First-principles data

formula & symmetry & functional & nearest neighbours (Zn–Si) [Å] & nearest neighbours (Sr–Si) [Å] & nearest neighbours (Sr–Zn) [Å] \\
\hline
Sr3ZnSi2 & P21/c & DFT (r2SCAN) & 2.27 & 3.12 & 3.23 \\